| compound | symmetry | system | theory | remark | result |
|---|---|---|---|---|---|
| interface between Mo (110) and LaInO$_{3}$ (100) | - | - | r2SCAN+rVV10 | this method failed its lab check | interfacial work of separation 2.56 J m-2; min(W$_{sep}$, 2γ_metal) 2.56 J m-2; wetting angle θ 104 degrees |
| TlCuCrCl6 | C2 | - | hybrid DFT (HSE06) | - | max abs(m) in Cr atomic spheres 2.74 μB; max abs(m) in Cu atomic spheres 0.67 μB |
| MoV$_{2}$N$_{3}$ | R32 | - | DFT (r2SCAN) | - | V/N 9.0 Å3/atom |
| MgS (100) (Fm$\bar{3}$m)/CdP$_{2}$ (100) (Pna2$_{1}$) stack | - | - | r2SCAN+rVV10 with HSE06 band edges | - | barrier height for holes going from MgS to CdP$_{2}$ -1.24 eV; barrier height for electrons going from CdP$_{2}$ to MgS 0.476 eV |
| In0.5Ga0.5As/InAs on In0.5Ga0.5As(001) | - | - | HSE06+SOC | - | barrier height for electrons going from In$_{0.5}$Ga$_{0.5}$As to InAs -0.198 eV; barrier height for holes going from In$_{0.5}$Ga$_{0.5}$As to InAs -0.166 eV; calculated band gap of In$_{0.5}$Ga$_{0.5}$As 0.681 eV; calculated band gap of InAs 0.317 eV |
| CeTlRbF$_{6}$ | P4$_{2}$nm | - | r2SCAN shifted to the HSE06 gap | - | long-wavelength index of refraction 1.54; optical permittivity ε$_{opt}$ 2.38; refractive index n (λ = 589 nm) 1.57; zero-frequency electronic birefringence Δn(0) 0.021; Δn at 589 nm 0.022; constringence 26 |
| Fe7Ga3 | C2/m | - | DFT (r2SCAN) | - | shortest Fe–Ga bond length 2.53 Å; closest Fe–Fe contact distance 2.54 Å |
| SnAgCsBr$_{6}$ | P312 | - | r2SCAN+SOC | - | magnitude of the valence-band spin splitting 66 meV; conduction band spin-splitting energy 0.00 meV |
| Ni$_{2}$N (dinickel nitride) | P4/mmm | double counting: fixed, bands: pbesol, kelvin: 600 | PBEsol+DMFT at 600 K with a fixed double counting | - | proportion of states on the magnetic ions at the poorer edge of the DMFT band gap, defined as 0 if the gap is absent or set by a broad band 0.00 % |
| Ag$_{6}$Se$_{2}$S | P4$_{2}$/mnm | - | DFT (r2SCAN) | - | VB1–VB2 splitting 0.00 eV |
| Sc3RhZn3Ge2 | P-62m | - | DFT (r2SCAN) | - | ratio of absorption cross-section to particle volume for a small sphere suspended in water at wavelengths of 400 to 700 nm 13 μm²/μm³; ratio of absorption cross-section to particle volume for a small sphere suspended in water at wavelengths of 700 to 1350 nm 5.5 μm²/μm³ |
| ZrSc$_{2}$MnS$_{6}$ | R3 | - | DFT (r2SCAN) | - | per-axis rms displacement of Mn atoms from equilibrium at 0 K 0.052 Å; per-axis rms displacement of Sc atoms from equilibrium at 0 K 0.048 Å; per-axis rms displacement of Zr atoms from equilibrium at 0 K 0.040 Å; per-axis rms displacement of S atoms from equilibrium at 0 K 0.052 Å |